1. francium silver chloride (Fr2AgCl6) [Fm-3m]: GGA-PBEsol volume 29.7 Å³ per atom
2. tetragonal LaOF, V_F, in the growth environment that most promotes this defect: r2SCAN with HSE06 band edges (remark: further charges may be stable) formation energy with Fermi level at valence band top (charge +1) -3.99 eV, formation energy with Fermi level at valence band top (charge -1) 5.55 eV
3. Ti2InC [P63/mmc]: r2SCAN meta-GGA formation energy -0.79 eV per atom
4. hafnium zinc nitride (Hf3ZnN) [Cmcm], (001) face: r2SCAN meta-GGA surface energy 2.17 J/m²